First-principles data

GGA-PBEsol predicts that iron-site chromium in NaFeH3 (space group P63/mmc) (1 in 6) has a near-Fermi-level density of states (DOS, window half-width ≈ 0.4 eV) of 0.326 states/eV per atom, a spin polarization ratio near the Fermi energy of -54.27 %, a total magnetic moment per cell of 10.06 μ_B and a largest atomic spin magnetic moment of 2.216 μ_B.
r²SCAN gives NbRhPtPd (space group P4mm) a near-Fermi-level density of states (DOS, window half-width ≈ 0.4 eV) of 0.827 states/eV per atom.
LAK gives LaSnSiSb (space group Pmmm) (remark: doubtful) a near-Fermi-level density of states (DOS, window half-width ≈ 0.4 eV) of 0.528 states/eV per atom.
GGA-PBEsol predicts that neutral interstitial hydrogen in RhCu7 (space group Fm-3m) (32-atom cell) has a near-Fermi-level density of states (DOS, window half-width ≈ 0.4 eV) of 0.438 states/eV per atom.
LDA gives Ga substituting for Au (site 1 of 2) in YAu3 (space group Pmmn) (1 in 24) a near-Fermi-level density of states (DOS, window half-width ≈ 0.4 eV) of 0.362 states/eV per atom.
r²SCAN predicts that Ti2Te (space group I4/mmm) has a near-Fermi-level density of states (DOS, window half-width ≈ 0.4 eV) of 0.805 states/eV per atom.
mBEEF gives Si substituting for Ge in MnFeGe (space group Pnma) (25% Si) a near-Fermi-level density of states (DOS, window half-width ≈ 0.4 eV) of 0.365 states/eV per atom, a spin polarization ratio near the Fermi energy of -29.46 %, a total magnetic moment per cell of 20.46 μ_B and a largest atomic spin magnetic moment of 3.305 μ_B.
r2SCAN+SOC predicts that silicon-site germanium (next to 2 Ni) in HfPt2NiSi4 (space group Pm) (1 in 16) has a near-Fermi-level density of states (DOS, window half-width ≈ 0.4 eV) of 0.346 states/eV per atom.
TM predicts that a neutral gallium antisite on the magnesium site in Ca2Mg3Ga (space group R-3m) (24-atom cell) has a near-Fermi-level density of states (DOS, window half-width ≈ 0.4 eV) of 0.586 states/eV per atom.
HSE06+D3(BJ) gives tellurium-site bromine (site 2 of 3) in HfPd2Te6 (space group P-3m1) (1 in 24) a near-Fermi-level density of states (DOS, window half-width ≈ 0.4 eV) of 0.342 states/eV per atom.
HSE predicts that Co2ZrSi2 (space group I4/mmm) has a near-Fermi-level density of states (DOS, window half-width ≈ 0.4 eV) of 0.297 states/eV per atom.
GGA-PBEsol gives a neutral Ag vacancy (site 2 of 2) in AuAg3 (space group I4/mmm) (32-atom cell) (remark: doubtful) a near-Fermi-level density of states (DOS, window half-width ≈ 0.4 eV) of 0.267 states/eV per atom.
GGA-PBEsol gives Ba2ScZrO6 (space group Fm-3m) a near-Fermi-level density of states (DOS, window half-width ≈ 0.4 eV) of 0.714 states/eV per atom.
LDA gives ReWCr10 (space group C2/m) (remark: doubtful: the run may have ended in a false, metastable or unconverged electronic or spin state) a near-Fermi-level density of states (DOS, window half-width ≈ 0.4 eV) of 1.028 states/eV per atom and a largest atomic spin magnetic moment of 0.001 μ_B.
MN15-L gives α-W a near-Fermi-level density of states (DOS, window half-width ≈ 0.4 eV) of 0.444 states/eV per atom.
r²SCAN gives BaRhSi (space group P213) (-3% biaxial strain in the (110) plane, other dimensions held) a near-Fermi-level density of states (DOS, window half-width ≈ 0.4 eV) of 0.651 states/eV per atom and a mean in-plane stress σ_∥ (positive = tensile) of -5.436 GPa.
r²SCAN predicts that a neutral Y vacancy in Mg3Y2Cu (space group R-3m) (24-atom cell) has a near-Fermi-level density of states (DOS, window half-width ≈ 0.4 eV) of 0.817 states/eV per atom.
OFR2 predicts that tungsten-site scandium in WRh3 (space group P63/mmc) (1 in 6) has a near-Fermi-level density of states (DOS, window half-width ≈ 0.4 eV) of 0.675 states/eV per atom.
r²SCAN predicts that BaCaIr3Rh (space group R-3m) has a near-Fermi-level density of states (DOS, window half-width ≈ 0.4 eV) of 0.964 states/eV per atom.
GGA-PBEsol gives gold-site molybdenum in Nb3Au2 (space group I4/mmm) (1 in 10) a near-Fermi-level density of states (DOS, window half-width ≈ 0.4 eV) of 0.743 states/eV per atom.
r2SCAN+D3(BJ) predicts that a neutral hafnium vacancy (next to 3 S, 1 Se and 2 Te) in Hf4S5Se2Te (space group Cm) (24-atom cell) (remark: doubtful: the average over energy may be far from the value at the Fermi level itself, and can even change the other way) has a near-Fermi-level density of states (DOS, window half-width ≈ 0.4 eV) of 0.027 states/eV per atom.
GGA-PBEsol gives a neutral copper vacancy (site 2 of 2) in MnNiCu2 (space group I-4m2) (32-atom cell) a near-Fermi-level density of states (DOS, window half-width ≈ 0.4 eV) of 0.512 states/eV per atom, a spin polarization ratio near the Fermi energy of -0.83 %, a total magnetic moment per cell of 31.96 μ_B and a largest atomic spin magnetic moment of 3.434 μ_B.
TM gives ZnPb3Si2 (space group Pn-3m) (remark: doubtful) a near-Fermi-level density of states (DOS, window half-width ≈ 0.4 eV) of 0.506 states/eV per atom.
HSE gives NbZrW2C4 (space group Imma) (Imma order with 62% unlike pairs) a near-Fermi-level density of states (DOS, window half-width ≈ 0.4 eV) of 0.315 states/eV per atom.
r²SCAN gives tellurium-site iodine in HfSTe (space group P-3m1) (1 in 8) a near-Fermi-level density of states (DOS, window half-width ≈ 0.4 eV) of 0.313 states/eV per atom.
HISS gives FeCoNi2Pt4 (space group I4/mmm) a near-Fermi-level density of states (DOS, window half-width ≈ 0.4 eV) of 0.283 states/eV per atom, a spin polarization ratio near the Fermi energy of -44.05 % and a largest atomic spin magnetic moment of 3.820 μ_B.
r²SCAN predicts that platinum-site gallium in Mn2PtNi5 (space group Pbam) (1 in 4) has a near-Fermi-level density of states (DOS, window half-width ≈ 0.4 eV) of 0.598 states/eV per atom, a spin polarization ratio near the Fermi energy of -26.57 % and a largest atomic spin magnetic moment of 3.707 μ_B.
r²SCAN predicts that simple hexagonal Sn has a near-Fermi-level density of states (DOS, window half-width ≈ 0.4 eV) of 0.455 states/eV per atom.
TM predicts that LaZnGa3 (space group I4mm) has a near-Fermi-level density of states (DOS, window half-width ≈ 0.4 eV) of 0.270 states/eV per atom.
GGA-PBEsol gives V2MoCr (space group Cmmm) a near-Fermi-level density of states (DOS, window half-width ≈ 0.4 eV) of 0.878 states/eV per atom.
GGA-PBEsol gives a neutral Sb vacancy in Ti2FeCoSb2 (space group I-42d) (24-atom cell) a near-Fermi-level density of states (DOS, window half-width ≈ 0.4 eV) of 0.605 states/eV per atom, a spin polarization ratio near the Fermi energy of 8.42 %, a total magnetic moment per cell of 1.092 μ_B and a largest atomic spin magnetic moment of 1.267 μ_B.
rVV10 gives NbO2 (space group R3m) a near-Fermi-level density of states (DOS, window half-width ≈ 0.4 eV) of 0.631 states/eV per atom.